Calculated properties

## La2YRh4Sn3 (P-4m2)
DFT (r2SCAN) results
colour CIELAB (L*): 76
colour CIELAB (a*): -1
colour CIELAB (b*): -1
colour CIELAB (C*): 2

## Ta5W4Ir (P4/mmm)
DFT (r2SCAN) results
colour CIELAB (L*): 79
colour CIELAB (a*): 1
colour CIELAB (b*): 5
colour CIELAB (C*): 5

## MoRh2Ir (Amm2)
DFT (r2SCAN) results
colour CIELAB (L*): 85
colour CIELAB (a*): 1
colour CIELAB (b*): -2
colour CIELAB (C*): 2

## Rh2CuB (Cmcm)
DFT (r2SCAN) results
colour CIELAB (L*): 80
colour CIELAB (a*): -2
colour CIELAB (b*): 2
colour CIELAB (C*): 2

## HfTi2AuN (P4/mmm)
DFT (r2SCAN) results
colour CIELAB (L*): 76
colour CIELAB (a*): 3
colour CIELAB (b*): -3
colour CIELAB (C*): 4

## NaEuPd4 (F-43m)
DFT (r2SCAN) results
colour CIELAB (L*): 81
colour CIELAB (a*): -1
colour CIELAB (b*): 4
colour CIELAB (C*): 4

## Heusler Fe2TiSn (Fm-3m)
DFT (r2SCAN) results
colour CIELAB (L*): 73
colour CIELAB (a*): 3
colour CIELAB (b*): -5
colour CIELAB (C*): 6

## Ni6AlB2 (Immm)
DFT (r2SCAN) results
colour CIELAB (L*): 82
colour CIELAB (a*): -2
colour CIELAB (b*): 6
colour CIELAB (C*): 6

## La3Ir2Pd2Si4 (Immm)
DFT (r2SCAN) results
colour CIELAB (L*): 70
colour CIELAB (a*): 7
colour CIELAB (b*): 0.00
colour CIELAB (C*): 7

## USbAs (P4/nmm)
DFT (r2SCAN) results
colour CIELAB (L*): 77
colour CIELAB (a*): 0.00
colour CIELAB (b*): 3
colour CIELAB (C*): 3

## MgNiIn3 (P21/m)
DFT (r2SCAN) results
colour CIELAB (L*): 85
colour CIELAB (a*): 2
colour CIELAB (b*): 1
colour CIELAB (C*): 2

## BaMg2PtIn (I4mm)
DFT (r2SCAN) results
colour CIELAB (L*): 82
colour CIELAB (a*): 2
colour CIELAB (b*): 6
colour CIELAB (C*): 6

## TmFe2O4 (C2/m)
r2SCAN+U results
colour CIELAB (L*): 41
colour CIELAB (a*): 3
colour CIELAB (b*): -1
colour CIELAB (C*): 3

## MnCo3 (P-6m2)
DFT (r2SCAN) results
colour CIELAB (L*): 83
colour CIELAB (a*): -2
colour CIELAB (b*): 3
colour CIELAB (C*): 3

## Pd3Au2Al4 (C2/m)
DFT (r2SCAN) results
colour CIELAB (L*): 72
colour CIELAB (a*): 9
colour CIELAB (b*): -3
colour CIELAB (C*): 9

## m-tantalum trisulfide
r2SCAN+rVV10 results
colour CIELAB (L*): 64
colour CIELAB (a*): -3
colour CIELAB (b*): -1
colour CIELAB (C*): 3

## TiPdPt6 (P4/mmm)
DFT (r2SCAN) results
colour CIELAB (L*): 88
colour CIELAB (a*): 1
colour CIELAB (b*): -1
colour CIELAB (C*): 1

## Sc4NiAg3 (P4/mmm)
DFT (r2SCAN) results
colour CIELAB (L*): 66
colour CIELAB (a*): 6
colour CIELAB (b*): 0.00
colour CIELAB (C*): 6

## Ti4AlSnN2 (P-6m2)
DFT (r2SCAN) results
colour CIELAB (L*): 77
colour CIELAB (a*): -2
colour CIELAB (b*): 2
colour CIELAB (C*): 2

## Zr2Rh2In3 (C2/m)
DFT (r2SCAN) results
colour CIELAB (L*): 75
colour CIELAB (a*): 3
colour CIELAB (b*): 0.00
colour CIELAB (C*): 3

## ScMn3Si2 (P6/mmm)
DFT (r2SCAN) results
colour CIELAB (L*): 77
colour CIELAB (a*): -1
colour CIELAB (b*): 3
colour CIELAB (C*): 3

## Y3Te2S (I4/mmm)
r2SCAN+rVV10 results
colour CIELAB (L*): 64
colour CIELAB (a*): 19
colour CIELAB (b*): 23
colour CIELAB (C*): 30

## ZrTiAs (I4/mmm)
DFT (r2SCAN) results
colour CIELAB (L*): 76
colour CIELAB (a*): 1
colour CIELAB (b*): 1
colour CIELAB (C*): 1

## La2MgIr2 (Immm)
DFT (r2SCAN) results
colour CIELAB (L*): 73
colour CIELAB (a*): 3
colour CIELAB (b*): -2
colour CIELAB (C*): 3

## SrCu4Bi (F-43m)
DFT (r2SCAN) results
colour CIELAB (L*): 79
colour CIELAB (a*): -5
colour CIELAB (b*): -4
colour CIELAB (C*): 6

## Hf3S4 (Cmmm)
DFT (r2SCAN) results
colour CIELAB (L*): 83
colour CIELAB (a*): -4
colour CIELAB (b*): 28
colour CIELAB (C*): 29

## LaGaSi2 (P-3m1)
DFT (r2SCAN) results
colour CIELAB (L*): 74
colour CIELAB (a*): 4
colour CIELAB (b*): -3
colour CIELAB (C*): 5

## TiNb2Ir9 (P4/mmm)
DFT (r2SCAN) results
colour CIELAB (L*): 83
colour CIELAB (a*): 0.00
colour CIELAB (b*): -2
colour CIELAB (C*): 2

## LaTaGe3 (P6_3/mmc)
DFT (r2SCAN) results
colour CIELAB (L*): 77
colour CIELAB (a*): 1
colour CIELAB (b*): 1
colour CIELAB (C*): 1

## HgBi2 (C2/c)
r2SCAN+rVV10 results
colour CIELAB (L*): 94
colour CIELAB (a*): -1
colour CIELAB (b*): 5
colour CIELAB (C*): 6

## CrIrAl2 (Fm-3m)
DFT (r2SCAN) results
colour CIELAB (L*): 68
colour CIELAB (a*): 2
colour CIELAB (b*): 0.00
colour CIELAB (C*): 2

## V2MoZn (P4/mmm)
DFT (r2SCAN) results
colour CIELAB (L*): 82
colour CIELAB (a*): 0.00
colour CIELAB (b*): 5
colour CIELAB (C*): 5